DFT results

Ba₂ScAsO₆ [Fm3̄m] | PBEsol | density: 6.44 g/cm³
La₂IrCuAs₂O₂ [P4̄m2] | r²SCAN (remark: metallic, and in good metals electrons carry most of the heat) | bulk over shear modulus: 2.55 | longitudinal sound speed: 4.21 km/s | transverse sound speed: 2.13 km/s | mean sound speed: 2.39 km/s | Debye temperature: 270 K | minimum lattice thermal conductivity: 0.68 W/(m K)
MnGaIO₆ [P3̄1c] | r²SCAN | formation energy: -1.2 eV per atom
Sr2Au3Ga4Si [P-4m2], (001) surface, ending in half a plane of Au over Sr and, on the other side, ending in half a plane of Au over 2 Ga | r²SCAN | mean surface energy: 1.00 J/m² | mean tensile surface stress averaged over directions: 0.4 N/m